First-principles data

According to GGA-PBEsol, double perovskite Ca2AlNbO6 has a unit cell volume (20 atoms) of 219.6 Å³.
According to r²SCAN, rhombohedral InAlO3 (R3c, #161) has a unit cell volume (hexagonal axes, Z = 6) of 305.2 Å³.
At the r²SCAN level, cubic BaSrTiTcO6 (F-43m, #216) shows a unit-cell volume of 503.2 Å³ and a number of formula units Z of 4.
At the rev-vdW-DF2 level, monoclinic silicon(IV) oxide (Cc, #9) shows a cell volume of 347.9 Å³ and a number of atoms in the cell of 24.
According to GGA-PBEsol, tetragonal NaInBr4 (I-4, #82) has a volume of the conventional unit cell of 460.8 Å³ and a number of atoms in the cell of 12.
At the r²SCAN level, tetragonal Ti2TaC3 (P4/nmm, #129) shows a volume of the unit cell of 126.1 Å³ and a number of formula units Z of 2.
At the rev-vdW-DF2 level, trigonal TaNbCSe2 (P3m1, #156) shows a unit cell volume (5 atoms) of 87.49 Å³ and a volume per atom of 17.50 Å³.
At the HSE level, Rb3NbSe2Te2 (Fmm2) shows a unit cell volume (32 atoms) of 1317 Å³.
At the AM05 level, tetragonal LaCuN (P4/nmm, #129) shows a unit-cell volume (6 atoms) of 98.86 Å³.
At the r2SCAN+U+rVV10 level, hexagonal CrRuBr6 (P-62m, #189) shows a cell volume V of 435.7 Å³ and a number of formula units Z of 2.
At the r2SCAN+rVV10 level, NaAcPb2S4 (I4/mmm) shows a cell volume V (Z = 2) of 422.7 Å³ and a volume per atom of 26.42 Å³.
At the PW91 level, rhombohedral GaAlO3 (R-3c, #167) shows a volume of the unit cell (hexagonal axes, Z = 6) of 286.0 Å³ and a volume per atom of 9.533 Å³.